DFT results

Rb2CrSe3 [C2/c] by DFT-r2SCAN → crystal density 4.03 g/cm3, energy relative to competing phases 45 meV per atom, cohesive energy 3.15 eV/atom